{"formula": "Ca₂InS₃", "sg": "I4/mmm", "xc": "r2SCAN+rVV10", "net magnetization [Bohr magnetons per atom]": 0.00}
{"formula": "CuGaGePdSe₄", "sg": "I4̄", "xc": "r2SCAN+rVV10", "net magnetization [Bohr magnetons per atom]": 0.00}
{"formula": "CrPS4", "sg": "C2/m", "xc": "r2SCAN+rVV10", "net magnetization [Bohr magnetons per atom]": 0.00}
{"formula": "ordered Mg₀.₆Hg₀.₄Se", "sg": "I4̄m2", "xc": "HSEsol", "net magnetization [Bohr magnetons per atom]": 0.00}
{"formula": "O₆Pa₂V", "sg": "P4₂/mnm", "xc": "r2SCAN+rVV10", "remark": "the magnetic order is undecided", "net magnetization [Bohr magnetons per atom]": 0.00}
{"formula": "Au₂MoTa₅", "sg": "P4̄m2", "xc": "r2SCAN+rVV10", "net magnetization [Bohr magnetons per atom]": 0.00}
{"formula": "GaPd₂Sb", "sg": "Pmn2₁", "xc": "LDA", "net magnetization [Bohr magnetons per atom]": 0.00}
{"formula": "AcBiO₂Se", "sg": "Cm", "xc": "r2SCANh", "net magnetization [Bohr magnetons per atom]": 0.00}
{"formula": "Fe₈Si₄Y", "sg": "I4/mmm", "xc": "r2SCAN", "net magnetization [Bohr magnetons per atom]": 1.46}
{"formula": "NaOH·H₂O", "sg": "Cc", "xc": "PBE0", "net magnetization [Bohr magnetons per atom]": 0.00}
{"formula": "praseodymium monoarsenide (PrAs)", "sg": "P4/mmm", "xc": "r2SCAN+rVV10", "remark": "4f moments left out", "net magnetization [Bohr magnetons per atom]": 0.00}
{"formula": "PdPtSn2Se2", "sg": "P21", "xc": "r2SCAN+rVV10", "net magnetization [Bohr magnetons per atom]": 0.00}
{"formula": "BaBeO₄Si", "sg": "P31c", "xc": "r2SCAN", "net magnetization [Bohr magnetons per atom]": 0.00}
{"formula": "ClCrF₂Rb", "sg": "Cmcm", "xc": "r2SCAN+U", "net magnetization [Bohr magnetons per atom]": 0.00}
{"formula": "TaNbS", "sg": "P4/nmm", "xc": "r2SCAN", "net magnetization [Bohr magnetons per atom]": 0.00}
{"formula": "Lu2BeZn", "sg": "Fm-3m", "xc": "r2SCAN", "net magnetization [Bohr magnetons per atom]": 0.00}
{"formula": "quaternary Heusler AlCoMnV", "sg": "F4̄3m", "xc": "r2SCAN", "net magnetization [Bohr magnetons per atom]": 0.00}
{"formula": "LiBaPt2Al2", "sg": "P-3m1", "xc": "r2SCAN+rVV10", "net magnetization [Bohr magnetons per atom]": 0.00}
{"formula": "BiPo₃Sc", "sg": "C2/m", "xc": "r2SCAN+rVV10", "net magnetization [Bohr magnetons per atom]": 0.00}
{"formula": "TlVO2F2", "sg": "P21", "xc": "r2SCAN", "net magnetization [Bohr magnetons per atom]": 0.00}
{"formula": "NaAlSi3O8", "sg": "P-1", "xc": "HSE06", "net magnetization [Bohr magnetons per atom]": 0.00}
{"formula": "O₃PbRb₂", "sg": "Cmc2₁", "xc": "HSE06", "net magnetization [Bohr magnetons per atom]": 0.00}
{"formula": "AuCoLa₂Sb₄", "sg": "P4̄m2", "case": "(001) plane strained biaxially by +1.5%", "xc": "LDA", "net magnetization [Bohr magnetons per atom]": 0.19}
{"formula": "Br₂CoCrS₂", "case": "nanosheet, under an in-plane biaxial strain of -1%", "xc": "PBE", "net magnetization [Bohr magnetons per atom]": 0.50}